formula & space group & system & functional & remark & result \\
\hline
BiTeO4 & C2 & holes & r2SCAN with spin–orbit coupling & - & (PF/τ)_max (300 K) 14 ×10¹⁰ W/(m K² s); (PF/τ)_max (600 K) 18 ×10¹⁰ W/(m K² s); (PF/τ)_max (900 K) 20 ×10¹⁰ W/(m K² s) \\
Pd5HgAs & P4/mmm & - & r2SCAN & - & plasma frequency along the a axis 5.0 eV; c-axis plasma frequency 5.1 eV \\
Ta5Te2 & I4/mmm & free-standing 2D crystal, 2-layer slab & r2SCAN+D3(BJ) & - & cleaving energy 0.68 J m-2 \\
Ba3CdNb2O9 & P-3m1 & - & r2SCAN & - & E_f -2.97 eV/atom \\
CuAu3(110) [Pm-3m]/PoO2(110) [Fm-3m] stack & - & - & r2SCAN+rVV10 & - & minimum distance across the interface d_min 1.95 Å; interface dipole Δ 0.979 eV \\
perovskite SrHfS3 & Pnma & interstitial S & r2SCAN with HSE06 band edges & further charges may be stable & E(4+/2+) - E_VBM 0.23 eV; E_CBM - E(4+/2+) 2.09 eV; E(2+/0) - E_VBM 0.62 eV; E_CBM - E(2+/0) 1.70 eV; E(0/2-) - E_VBM 2.19 eV; E_CBM - E(0/2-) 0.13 eV \\
CdS(110) [F-43m] on a BaTiO3(100) [P4mm] substrate & - & - & r2SCAN+rVV10 with HSE06 band edges & - & valence band offset Ev(CdS) − Ev(BaTiO3) 1.56 eV; conduction band offset Ec(CdS) − Ec(BaTiO3) 0.39 eV \\
AuAgCl5 & C2/m & - & r2SCAN & - & E_f -0.45 eV/atom \\
Pb2O3 & R-3 & conduction electrons & r2SCAN with spin–orbit coupling & - & Seebeck coefficient at 900 K and a carrier concentration of 1e+18 cm⁻³ -680 μV/K; Seebeck coefficient at 900 K and a carrier concentration of 1e+19 cm⁻³ -482 μV/K; Seebeck coefficient at 900 K and a carrier concentration of 1e+20 cm⁻³ -287 μV/K; Seebeck coefficient at 900 K and a carrier concentration of 1e+21 cm⁻³ -118 μV/K \\
Mg3Ru & Pmmn & - & r2SCAN & - & bulk modulus B0 80 GPa \\
Ti6VTe2 & P-62m & - & r2SCAN & - & Ti 3d PDOS per atom integrated over occupied states 3.0; centroid of the occupied Ti 3d PDOS (EF = 0) -1.46 eV; V 3d PDOS per atom integrated over occupied states 4.0; centroid of the occupied V 3d PDOS (EF = 0) -1.52 eV; Te 5s PDOS per atom integrated over occupied states 1.6; centroid of the occupied Te 5s PDOS (EF = 0) -13.33 eV \\
Na2EuSiO4 & I-42m & - & r2SCAN & - & dNN(Si–O) 1.65 Å; dNN(Na–O) 2.21 Å; dNN(Eu–O) 2.68 Å \\
MgRhGe4 & I4/mcm & - & r2SCAN & - & mean net atomic charge of Mg from Bader analysis 1.62 e; mean net atomic charge of Rh from Bader analysis -0.91 e; mean net atomic charge of Ge from Bader analysis -0.18 e \\
C7H17EuO11 & P-1 & - & r2SCAN+rVV10 shifted to the HSE06 gap & - & refractive index in the long-wavelength limit 1.58; optical permittivity ε_opt 2.50; index of refraction n for 589 nm light 1.61; long-wavelength Δn 0.121; birefringence Δn at 589 nm 0.140; Vd 22 \\
AlSiSe3 & R-3 & - & r2SCAN & - & E_f -0.73 eV/atom \\
Ca4Bi2O & I4/mmm & interstitial hydrogen (H(i)) & HSE06 & - & E(+/-) - E_VBM 0.33 eV; E_CBM - E(+/-) 1.09 eV \\
bixbyite In2O3 & - & germanium–molybdenum defect pair (Ge(In)–Mo(In)) & HSE06 & - & binding energy Eb (energy cost of separating the pair) for Fermi level at the host's own trapped hole's level -0.69 eV; binding energy Eb (energy cost of separating the pair) for EF at midgap -0.69 eV; binding energy Eb (energy cost of separating the pair) for EF at the CBM -0.77 eV; binding energy Eb (energy cost of separating the pair) for neutral pair from neutral constituents -0.77 eV \\
VNiRuPt & Pmmm & - & r2SCAN & - & dNN(Ni–Pt) 2.58 Å; dNN(V–Ru) 2.58 Å \\
Ni2Ga2Si & P-3m1 & - & r2SCAN & - & bulk modulus B0 159 GPa \\
Y4SbTeSe2 & P2/m & - & r2SCAN+rVV10 & - & plasma frequency ωp 3.69 eV; Fermi-surface rms average of vF 5.95 ×10⁵ m/s; ρλ 22.8 ×10⁻¹⁶ Ω m²; lowest plasma frequency ωp 3.29 eV; plasma frequency along the direction where it is highest 3.89 eV; resistivity–mean free path product along the best axis 20.7 ×10⁻¹⁶ Ω m² \\
Fe1.5Ni0.5MnAl & I4/mmm & random alloy & r2SCAN & - & average nearest-neighbor distance d(Ni–Al) 2.51 Å \\
SrCuTiH6 & F-43m & - & PET-OMat-S (machine-learned potential) & without LO-TO splitting & maximum zone-center phonon frequency (no LO-TO splitting) 1425 1/cm \\
Te & R-3 & - & r2SCAN with spin–orbit coupling & The undoped crystal's own electrons and holes change the coefficient by 10 μV/K or more up to 10¹⁸ per cm³ at 600 K and up to 10²⁰ at 900 K, and the second set's often at heavier doping and lower temperature too. Those values hang on the gap, and on giving electrons and holes the same relaxation time. r2SCAN usually makes a gap too narrow. HSE06 gives these bands a gap of 0.77 eV & 300 K intrinsic carrier concentration 6.6e+14 cm⁻³; 600 K intrinsic carrier concentration 7.1e+17 cm⁻³; 900 K intrinsic carrier concentration 1.1e+19 cm⁻³ \\
TlNdS2 & R-3m & F on S's site, in the growth that favours it most & r2SCAN+rVV10 with HSE06 band edges & - & defect formation energy with EF halfway between the VBM and CBM 1.32 eV \\
Y5ZnSi2 & I4/mcm & - & r2SCAN & - & (ρλ)_max (worst transport axis) 52.4 ×10⁻¹⁶ Ω m² \\
MgPdPt2O6 & Cmmm & - & r2SCAN & - & shear modulus μ 72.6 GPa; Young's modulus 195 GPa; Poisson coefficient 0.34; crystal density 9.20 g cm⁻³; bulk modulus 208 GPa; AU 1.9 \\
KCuFeS2 & I-4m2 & - & r2SCAN shifted to the HSE06 gap & - & refractive index at 589 nm (E ⊥ c) 2.47; index of refraction along c at a wavelength of 589 nm 2.26 \\
GdPdTl & P-62m & - & r2SCAN & - & site-projected magnetic moment of Gd 7.15 μ_B \\
SrLaAgTeS2 & Cmcm & - & r2SCAN+rVV10 & has imaginary modes & wavenumber of the most imaginary phonon mode -18 1/cm; phonon cut-off frequency ν_max 269 1/cm; highest LO phonon frequency at Γ 269 1/cm \\
FrAlP2S7 & C2 & - & r2SCAN+rVV10 & - & electron effective mass at 15° from the normal to the bc plane 0.73 m_e; conduction-band effective mass at 15° from the c axis 2.7 m_e; conduction-band effective mass along b 3.0 m_e \\
C10H10Br2O6 & Cc & - & r2SCAN+rVV10 & - & distance to the convex hull 264 meV atom⁻¹; cohesive energy of the solid 4.72 eV/atom; crystal density 2.12 g cm⁻³ \\
CaAu7 & Fm-3m & - & r2SCAN & - & DOS at EF with SOC 0.37 per eV per atom \\